Computed values

Within PET-OMAD-S (machine-learned potential), CHfSiTi (space group Pmn2₁) is found to have a volume of the unit cell (Z = 2) of 105.1 Å³.
Within GGA-PBEsol, Hf₂N₈Sn₃Zr (space group C2/m) is found to have a unit cell volume (28 atoms) of 370.0 Å³.
Au2O3 (space group Fdd2) was studied in GGA-PBEsol, where its unit cell volume (40 atoms) equals 526.8 Å³.
AcAt3 (space group P63/m) was studied in GGA-PBEsol, where its unit cell volume (8 atoms) equals 350.9 Å³.
Within GGA-PBE, CrEr₃FeS₇ (space group P6₃) is found to have a unit cell volume of 472.8 Å³, a number of formula units Z of 2 and a volume per atom of 19.70 Å³.
Ca₂I₆NaRb (space group P3̄1m) was studied in r2SCAN+rVV10, where its cell volume equals 446.6 Å³ and its number of formula units Z equals 1.
Within MACE-MPA-0+D3(BJ) (machine-learned potential), Cu₂H₂OS (space group Pmn2₁) (remark: doubtful: it relaxed to a cell whose proportions differ from the given one's by over 8%) is found to have a cell volume of 149.6 Å³ and a number of atoms in the cell of 12.
Within r²SCAN, hexagonal close-packed elemental magnesium is found to have a unit cell volume of 45.17 Å³ and a number of atoms in the cell of 2.
Within HISS, Pb₃SnTe₄ (space group C2/m) is found to have a volume of the unit cell of 539.6 Å³ and a number of atoms in the cell of 16.
Sr2Fe2O5 (space group Pbcm) was studied in r²SCAN, where its conventional cell volume equals 970.4 Å³ and its number of atoms in the cell equals 72.
Within r²SCAN, ZrCoNi4 (space group F-43m) is found to have a cell volume (Z = 4) of 297.1 Å³.
Within r²SCAN, Ba₂BiLuO₆ (space group I4/m) is found to have a unit cell volume (Z = 2) of 309.8 Å³.
Within PET-OMAD-S (machine-learned potential), AlCHf₂ (space group R3̄m) is found to have a cell volume (hexagonal axes) of 195.5 Å³, a number of atoms in the cell of 12 and a volume per atom of 16.29 Å³.
AlB2-type molybdenum diboride was studied in GGA-PBEsol, where its volume of the conventional unit cell (3 atoms) equals 25.91 Å³.
GaIrMg₂ (space group F4̄3m) was studied in r2SCAN+rVV10, where its unit-cell volume (16 atoms) equals 247.0 Å³.
Within AM05, Ag₅SrZn (space group I4̄m2) is found to have a unit cell volume of 269.2 Å³, a number of formula units Z of 2 and a volume per atom of 19.23 Å³.